First-principles data

- RbSbBrF$_3$ in P$\bar{1}$, triclinic: r2SCAN+rVV10 shear modulus 11 GPa, Young's modulus 27 GPa